Calculated properties

Formula  Space group  Method  Result
Ta4Mn  I4/m  MACE-MPA-0 (machine-learned potential)  volume of the unit cell (10 atoms) 166.5 Å³
CuMnZrS4  Imma  r2SCAN  volume of the unit cell 538.2 Å³; number of atoms in the cell 28
Sr3HfZrO7  I4mm  PBE  volume of the unit cell 364.1 Å³; number of atoms in the cell 24
In2Ga2P3As  R3m  r2SCAN  volume of the unit cell (hexagonal axes, 24 atoms) 567.0 Å³
PrEu2  I4/mmm  r2SCAN  volume of the unit cell (6 atoms) 240.4 Å³
Sr7Ge2Te2S7  Pmn21  r2SCAN  volume of the unit cell (72 atoms) 1990 Å³
FeBiO4  Cmmm  HSE12  volume of the unit cell (12 atoms) 141.9 Å³
GeMnSe4  C2/m  optPBE-vdW  volume of the unit cell 273.2 Å³; number of formula units Z 2
SnSi2  Imm2  r2SCAN  volume of the unit cell 295.3 Å³; number of formula units Z 4
CoIr5Al4  P4/mmm  r2SCAN  volume of the unit cell 133.4 Å³; number of formula units Z 1; volume per atom 13.34 Å³
Ti2SiCrC4  P3m1  MACE-MPA-0 (machine-learned potential)  volume of the unit cell 188.5 Å³; number of atoms in the cell 16
Sc2GaN3  Pmmm  PBEsol  volume of the unit cell 128.4 Å³; number of atoms in the cell 12
ScPdGa  Pnma  r2SCAN  volume of the unit cell (12 atoms) 207.1 Å³
Na2InFeO4  P2/m  r2SCAN  volume of the unit cell (8 atoms) 91.76 Å³; volume per atom 11.47 Å³
La2CuSi  Amm2  SevenNet-0 (machine-learned potential)  volume of the unit cell (8 atoms) 206.8 Å³
Pd4Au3Sn  I4/mmm  r2SCAN  volume of the unit cell (16 atoms) 263.5 Å³
Ba2Rh2Zn  R-3m  PBEsol  volume of the unit cell (hexagonal axes, 15 atoms) 477.7 Å³; volume per atom 31.85 Å³
Fr2MnS2  Ibam  r²SCAN+rVV10  volume of the unit cell (20 atoms) 668.2 Å³
niobium(IV) sulfide  P-3m1  vdW-DF-C09  volume of the unit cell 55.20 Å³; number of formula units Z 1; volume per atom 18.40 Å³
Li2PbHfSe4  Pmm2  WC  volume of the unit cell (8 atoms) 183.3 Å³; volume per atom 22.92 Å³
CsTlRuBr6  F-43m  PBEsol  volume of the unit cell (Z = 4) 1087 Å³; volume per atom 30.18 Å³
YPb2SbO6  C2/m  r²SCANh+SOC  volume of the unit cell 284.9 Å³; number of atoms in the cell 20; volume per atom 14.24 Å³
Bi2Sn3P6  R3m  vdW-DF2  volume of the unit cell (hexagonal axes) 892.1 Å³; number of atoms in the cell 33
ZnMnRhO4  Imma  r2SCAN  volume of the unit cell (28 atoms) 303.0 Å³
In3BN2P2  P-4m2  PBEsol  volume of the unit cell 132.5 Å³; number of formula units Z 1; volume per atom 16.57 Å³
CoRu5Ni6Cu3  P31m  PET-OMat-S (machine-learned potential)  volume of the unit cell (Z = 1) 181.9 Å³; volume per atom 12.13 Å³
Y2ScInN  P4/mmm  r2SCAN  volume of the unit cell 104.0 Å³; number of atoms in the cell 5; volume per atom 20.81 Å³
Y5PtS4  I4/mmm  r2SCAN  volume of the unit cell 438.8 Å³; number of atoms in the cell 20
Hf3Pt  Cmcm  N12  volume of the unit cell (Z = 4) 319.7 Å³; volume per atom 19.98 Å³
Ba2PF  R-3m  r2SCAN  volume of the unit cell (hexagonal axes) 348.0 Å³; number of atoms in the cell 12
Cu2Al3  P-3m1  PET-OMAD-S (machine-learned potential)  volume of the unit cell (Z = 1) 72.46 Å³
Ta5Re2Os8Al5  P4/mmm  r2SCAN  volume of the unit cell (Z = 1) 297.2 Å³